Computed values

With r2SCAN+U, we obtain for orthorhombic BaNiO2 (space group Fdd2) a density ρ of 6.15 g/cm³ and an energy relative to competing phases of 140 meV atom⁻¹.
Calculations on cubic sodium monosulfide with AM05 yield a calculated band-gap energy of 2.58 eV.
Calculations on 2H-stannic sulfide (space group P-3m1) ((0001) plane strained biaxially by -1%) with PBE+D3(BJ) yield a directional harmonic mean hole mass ⟨1/m$_h$*⟩⁻¹ of 0.840 m0, a Voigt–Reuss–Hill shear modulus of 23.53 GPa, a Hill-averaged Young's modulus of 58.49 GPa, an elastic stiffness coefficient c$_{11}$ of 134.9 GPa and an elastic stiffness coefficient c$_{12}$ of 35.96 GPa.
Calculations on orthorhombic Bi$_2$La$_3$Sr (space group Immm) with r2SCAN meta-GGA yield a mean atomic volume of 35.3 Å^3/atom.